crystal & symmetry & method & result \\
\hline
ordered Ga$_{1.5}$Al$_{0.5}$O$_3$ & R3 & DFT-PBEsol & unit cell volume (hexagonal axes, 30 atoms) 282.9 Å³; volume per atom 9.430 Å³ \\
CaGeCl$_6$ & P312 & vdW-DF-cx & volume of the conventional unit cell (Z = 1) 225.4 Å³; volume per atom 28.18 Å³ \\
Sc$_2$Ag & Pnma & DFT-r2SCAN & conventional cell volume 260.5 Å³; number of atoms in the cell 12; volume per atom 21.71 Å³ \\
In3AlSb4 & Pm & DFT-PBEsol & volume of the unit cell 265.0 Å³; number of formula units Z 1; volume per atom 33.13 Å³ \\
cubic sodium monosulfide & - & revTPSS & volume of the conventional unit cell 282.7 Å³; number of formula units Z 4 \\
zinc-blende indium monophosphide & F$\bar{4}$3m & DFT-r2SCAN & unit cell volume 205.7 Å³; number of atoms in the cell 8; volume per atom 25.72 Å³ \\
Li$_3$BiO$_4$ & P2/c & r2SCAN+rVV10 & cell volume (Z = 2) 161.1 Å³; volume per atom 10.07 Å³ \\
AlAsO4 & Pnma & DFT-r2SCAN & conventional cell volume 253.7 Å³; number of atoms in the cell 24 \\